{"compound": "SiSe", "space_group": "Cmc21", "method": "r2SCAN+D4", "energy of exfoliation [meV Å⁻²]": 14.4, "E_exf (no vdW term) [meV Å⁻²]": 4.27}